Simulation summary

r²SCAN run on Ag6SiF12 in R-3, No. 148 finished: volume = 14.4 Å³/atom